Computed values

DFT (r2SCAN) predicts that the Mössbauer signal from 193Ir nuclei in Ca3LaMn2Ir2O12 [P1] has a mean isomer shift against Ir metal of -0.77 mm/s.
DFT (r2SCAN) predicts that the Mössbauer signal from 193Ir nuclei in La2Ir5B4 [Fmmm] has a mean isomer shift against Ir metal of 0.26 mm/s.
DFT (r2SCAN) gives the 193Ir Mössbauer spectrum of Sr4ZnIr3O12 [P-1] a mean isomer shift against Ir metal of -0.70 mm/s.